Computed values

DFT-r2SCAN predicts that tetragonal AuGa<sub>2</sub>PdSr [P4/nmm, No. 129] has a CIELAB lightness of 89, an a* of -3, a CIELAB b* of 5 and a CIELAB chroma of 5.

DFT-r2SCAN predicts that orthorhombic LaMg<sub>4</sub>Rh [Pmma, No. 51] has a CIELAB lightness of 81, an a* of 3, a CIELAB b* of 4 and a CIELAB chroma of 5.

DFT-r2SCAN predicts that tetragonal In<sub>2</sub>Ni<sub>2</sub>RhSc<sub>5</sub> [P4/mbm, No. 127] has a CIELAB lightness of 76, an a* of 1, a CIELAB b* of 0.00 and a CIELAB chroma of 1.

DFT-r2SCAN predicts that rhombohedral Ag<sub>4</sub>BaIn<sub>2</sub>Mg [R-3m, No. 166] has a CIELAB lightness of 81, an a* of 7, a CIELAB b* of 1 and a CIELAB chroma of 7.

DFT-r2SCAN predicts that hexagonal Ag<sub>5</sub>La [P6/mmm, No. 191] has a CIELAB lightness of 80, an a* of 0.00, a CIELAB b* of 5 and a CIELAB chroma of 5.

DFT-r2SCAN gives tetragonal AuPd<sub>5</sub>Y<sub>2</sub> [I4/mmm, No. 139] a CIELAB lightness of 79, an a* of 0.00, a CIELAB b* of -3 and a CIELAB chroma of 3.

r²SCAN+rVV10 gives monoclinic Ge<sub>2</sub>PTe<sub>3</sub>Y<sub>6</sub> [C2/m, No. 12] a CIELAB lightness of 65, an a* of 2, a CIELAB b* of 2 and a CIELAB chroma of 3.

r²SCAN+rVV10 gives rhombohedral La<sub>2</sub>SiTe [R-3m, No. 166] a CIELAB lightness of 64, an a* of -3, a CIELAB b* of -5 and a CIELAB chroma of 5.

DFT-r2SCAN predicts that cubic AlNiScZn [F-43m, No. 216] has a CIELAB lightness of 72, an a* of 6, a CIELAB b* of 5 and a CIELAB chroma of 8.

DFT-r2SCAN predicts that SrPt6P2 [Pa-3] has a CIELAB lightness of 76, an a* of 3, a CIELAB b* of 3 and a CIELAB chroma of 4.

DFT-r2SCAN gives HfNi7As2 [I4/mmm] a CIELAB lightness of 81, an a* of 0.00, a CIELAB b* of 4 and a CIELAB chroma of 4.

DFT-r2SCAN gives orthorhombic Ga<sub>4</sub>IrLa<sub>2</sub>Rh [Amm2, No. 38] a CIELAB lightness of 78, an a* of 1, a CIELAB b* of 4 and a CIELAB chroma of 4.

DFT-r2SCAN predicts that orthorhombic LuPt<sub>2</sub>Th [Amm2, No. 38] has a CIELAB lightness of 70, an a* of 5, a CIELAB b* of -3 and a CIELAB chroma of 6.

DFT-r2SCAN predicts that tetragonal Al<sub>3</sub>GeLa<sub>2</sub>Pd<sub>4</sub> [P-4m2, No. 115] has a CIELAB lightness of 81, an a* of -1, a CIELAB b* of 11 and a CIELAB chroma of 11.

DFT-r2SCAN predicts that Ca2ZnSn3 [P63/mmc] has a CIELAB lightness of 81, an a* of 0.00, a CIELAB b* of 0.00 and a CIELAB chroma of 1.

DFT-r2SCAN gives orthorhombic HfIn<sub>6</sub>Mg<sub>5</sub> [Immm, No. 71] a CIELAB lightness of 87, an a* of 0.00, a CIELAB b* of 0.00 and a CIELAB chroma of 0.00.

DFT-r2SCAN gives antiperovskite Y3SnC a CIELAB lightness of 72, an a* of 0.00, a CIELAB b* of 8 and a CIELAB chroma of 8.

DFT-r2SCAN gives tetragonal Ac<sub>2</sub>LiPt<sub>4</sub>Si<sub>3</sub> [P-4m2, No. 115] a CIELAB lightness of 75, an a* of -1, a CIELAB b* of 11 and a CIELAB chroma of 11.

DFT-r2SCAN gives orthorhombic BNZr<sub>3</sub> [Cmcm, No. 63] a CIELAB lightness of 75, an a* of -2, a CIELAB b* of 0.00 and a CIELAB chroma of 2.

DFT-r2SCAN predicts that tetragonal AsBTa<sub>4</sub> [P4/mcc, No. 124] has a CIELAB lightness of 79, an a* of 0.00, a CIELAB b* of 3 and a CIELAB chroma of 3.

DFT-r2SCAN gives SrMgRh [P-62m] a CIELAB lightness of 78, an a* of 2, a CIELAB b* of -2 and a CIELAB chroma of 3.

DFT-r2SCAN predicts that HfTi2C3 [P-3m1] has a CIELAB lightness of 72, an a* of 0.00, a CIELAB b* of 2 and a CIELAB chroma of 2.

DFT-r2SCAN gives cubic CuGaNiSc [F-43m, No. 216] a CIELAB lightness of 77, an a* of 2, a CIELAB b* of 15 and a CIELAB chroma of 15.

DFT-r2SCAN gives tetragonal Al<sub>3</sub>Au<sub>4</sub>La<sub>2</sub>Mg [P-4m2, No. 115] a CIELAB lightness of 80, an a* of -2, a CIELAB b* of 7 and a CIELAB chroma of 8.

DFT-r2SCAN predicts that MgPd2Si [Cmcm] has a CIELAB lightness of 80, an a* of 1, a CIELAB b* of 5 and a CIELAB chroma of 5.

r²SCAN+rVV10 predicts that rhombohedral BaSe<sub>2</sub>Y [R3m, No. 160] has a CIELAB lightness of 36, an a* of 0.00, a CIELAB b* of -12 and a CIELAB chroma of 12.

DFT-r2SCAN predicts that monoclinic Ba<sub>2</sub>Ge<sub>2</sub>NRu<sub>2</sub> [C2/m, No. 12] has a CIELAB lightness of 70, an a* of 3, a CIELAB b* of -2 and a CIELAB chroma of 4.

DFT-r2SCAN predicts that tetragonal AgCu<sub>5</sub>Pd<sub>4</sub> [P4/mmm, No. 123] has a CIELAB lightness of 83, an a* of 0.00, a CIELAB b* of 5 and a CIELAB chroma of 5.

DFT-r2SCAN gives hexagonal AgCa<sub>2</sub> [P-62m, No. 189] a CIELAB lightness of 89, an a* of -3, a CIELAB b* of 8 and a CIELAB chroma of 8.

r²SCAN+rVV10 predicts that orthorhombic La<sub>3</sub>PSe<sub>2</sub> [Immm, No. 71] has a CIELAB lightness of 46, an a* of -9, a CIELAB b* of -15 and a CIELAB chroma of 18.

DFT-r2SCAN gives YbNiAl [P-62m] a CIELAB lightness of 80, an a* of 0.00, a CIELAB b* of 2 and a CIELAB chroma of 2.

DFT-r2SCAN predicts that orthorhombic Ca<sub>3</sub>Ga<sub>9</sub>Zn<sub>2</sub> [Immm, No. 71] has a CIELAB lightness of 84, an a* of -2, a CIELAB b* of 0.00 and a CIELAB chroma of 2.